Calculated properties

GeOs$_{2}$Ti in Fm$\bar{3}$m, No. 225
functional: r²SCAN
cell volume (16 atoms): 225.3 Å³

Cr$_{5}$Mo$_{3}$ in P4/mmm, No. 123
functional: AM05
unit cell volume: 102.2 Å³
number of formula units Z: 1

Li$_{2}$MgO$_{4}$Zr in I$\bar{4}$m2, No. 119
functional: MACE-MPA-0 (machine-learned potential)
volume of the unit cell (16 atoms): 164.9 Å³

As$_{2}$Be$_{2}$LiNa in P$\bar{3}$m1, No. 164
functional: r²SCAN
unit cell volume: 102.4 Å³
number of formula units Z: 1

InAlAsSb in P3m1
functional: PBE+D3(BJ)
cell volume: 114.5 Å³
number of atoms in the cell: 4

CrMn$_{3}$O$_{24}$P$_{6}$ in R3, No. 146
functional: r²SCAN
conventional cell volume (hexagonal axes): 1210 Å³
number of formula units Z: 3

AlGeNaO$_{4}$ in I$\bar{4}$, No. 82
functional: SevenNet-l3i5 (machine-learned potential)
unit-cell volume (Z = 2): 203.5 Å³

Ni3PdInBi in P-6m2
functional: PET-OMat-S (machine-learned potential)
unit-cell volume (6 atoms): 95.76 Å³
volume per atom: 15.96 Å³

Ni2InSb in P4/mmm
functional: GGA-PBE
unit cell volume: 66.00 Å³
number of formula units Z: 1
volume per atom: 16.50 Å³

Br$_{2}$CsInO$_{4}$W in C2/m, No. 12
functional: HSE
unit cell volume: 906.8 Å³
number of atoms in the cell: 36
volume per atom: 25.19 Å³

GeNi in P4/nmm, No. 129
functional: r²SCAN
conventional cell volume (4 atoms): 51.86 Å³

Ag$_{2}$HgS$_{3}$SeSn in Cm, No. 8
functional: PET-MAD-S 1.6 (machine-learned potential)
cell volume V (Z = 2): 407.6 Å³
volume per atom: 25.47 Å³

bcc In
functional: GGA-PBEsol
volume of the unit cell: 51.03 Å³
number of atoms in the cell: 2
volume per atom: 25.52 Å³

Y8Si5 in I4/mcm
functional: r²SCAN
cell volume V (Z = 4): 1256 Å³

Rb$_{3}$S$_{2}$Se in P$\bar{6}$2m, No. 189
functional: r²SCAN+rVV10
cell volume: 423.8 Å³
number of formula units Z: 2

Co$_{4}$MgO$_{5}$ in P3m1, No. 156
functional: PBE+U
volume of the unit cell: 244.6 Å³
number of formula units Z: 2
volume per atom: 12.23 Å³